With r²SCAN, we obtain for NiPtIrO6 (space group P-31c) a Ni local moment of -1.49 μ_B, a Pt local moment of 0.11 μ_B, an Ir local moment of 0.90 μ_B and an O local moment of 0.17 μ_B.

With r²SCAN, we obtain for Mn2NiGa martensite (space group I-4m2) a Ni local moment of 0.21 μ_B.

Calculations on CeNbO4I (space group C2/m) with r²SCAN yield a Ce local moment of 0.40 μ_B.

Calculations on Mn2OF3 (space group Imma) with r2SCAN+U yield an O local moment of -0.05 μ_B.

Calculations on Ni5Zn (space group Cmmm) with r²SCAN yield a Zn local moment of -0.04 μ_B.

Calculations on Na2Ce2NpS6 (space group C2/m) with r2SCAN+rVV10 yield a Ce local moment of 0.94 μ_B and a Np local moment of 3.00 μ_B.

With r2SCAN+U+rVV10, we obtain for Rb2KCrI6 (space group R-3) a Cr local moment of 3.19 μ_B and an I local moment of -0.05 μ_B.

Calculations on Mg2FeRh4Sn (space group P4/mmm) with r²SCAN yield a Fe local moment of 3.53 μ_B and a Rh local moment of 0.35 μ_B.

Calculations on Ni5PdGa2 (space group Pbam) with r²SCAN yield a Pd local moment of 0.08 μ_B.

With r2SCAN+rVV10, we obtain for C28H18Br4CoF2N2O2 (space group C2) a N local moment of 0.03 μ_B, a Co local moment of 2.42 μ_B and an O local moment of 0.05 μ_B.

With r2SCAN+rVV10, we obtain for CsIn2NpI6 (space group R3) a Np local moment of 3.85 μ_B.

With r²SCAN, we obtain for CuIn2S4 (space group I-4) a Cu local moment of 0.30 μ_B and a S local moment of 0.08 μ_B.